DFT results

In2GaAlSiTe4 (P1) by r2SCAN+rVV10 → cell volume V (9 atoms) 281.9 Å³
intermetallic KNaAu (No. 62) by r2SCAN meta-GGA → cell volume V (Z = 4) 369.7 Å³
sodium silver oxide (NaAg6O8) (No. 225) by r2SCAN meta-GGA → cell volume V (Z = 4) 944.4 Å³
MoTeO4 (No. 65) by PET-OMat-S (machine-learned potential) → cell volume V (12 atoms) 159.2 Å³
Na2CN2 (No. 12) by PET-OMat-S+D3(BJ) (machine-learned potential) → cell volume V (Z = 2) 127.1 Å³
ZnTiF6 (R-3) by r2SCAN+D3(BJ) → cell volume V (hexagonal axes, 24 atoms) 298.1 Å³
niobium selenide (NbSe3) (No. 11) by r2SCAN+D4 → cell volume V (Z = 6) 527.0 Å³
intermetallic AuAg3 (No. 139) by vdW-DF3-opt2 → cell volume V 137.9 Å³, number of atoms in the cell 8, volume per atom 17.24 Å³
intermetallic Hf4Ni3Rh (No. 25) by r2SCAN meta-GGA → cell volume V (8 atoms) 130.9 Å³
lanthanum scandium aluminum oxide (LaScAl2O6) (No. 164) by r2SCAN meta-GGA → cell volume V (Z = 1) 118.4 Å³, volume per atom 11.84 Å³
GeSi2O6 (No. 21) by DFT (PBEsol) → cell volume V 267.6 Å³, number of formula units Z 2
cobalt phosphide (CoP) (No. 62) by PET-OMat-S (machine-learned potential) → cell volume V 91.75 Å³, number of atoms in the cell 8